Simulation summary

Within r2SCAN+U, MnZnGeO4 (Pnma) is found to have a bulk modulus B0 of 128 GPa.
Within r2SCAN+rVV10, PuAgI4 (P2/m) is found to have a calculated minimum direct band gap of 0.80 eV and a calculated energy gap including spin-orbit interaction of 0.78 eV.